r2SCAN+U gives Sr2Ca2MnFe3O12 in Pm, monoclinic a volume of the unit cell (40 atoms) of 440.8 Å³.
r2SCANh gives Cs4BiO3I in R3m a conventional cell volume (hexagonal axes, 27 atoms) of 965.0 Å³.
r2SCAN+rVV10 predicts that RbAgMn3Se4 in Cmm2 has a cell volume V (Z = 4) of 1003 Å³.
PBEsol gives B19 nitinol in Pmma, orthorhombic (remark: doubtful: it relaxed to a cell whose proportions differ from the given one's by over 8%) a unit cell volume (Z = 2) of 51.94 Å³.
PBEsol gives MgMn3Hg2Te6 in C2 a unit cell volume (24 atoms) of 773.1 Å³.
r2SCAN+rVV10 predicts that WGeSi in I4mm, tetragonal has a conventional cell volume of 84.78 Å³ and a number of formula units Z of 2.
r²SCAN gives Be3HgS3Se in R3m, rhombohedral a unit cell volume (hexagonal axes, Z = 3) of 420.3 Å³.
r²SCAN predicts that CoIrBe2 in Fm-3m, cubic has a cell volume of 160.3 Å³, a number of formula units Z of 4 and a volume per atom of 10.02 Å³.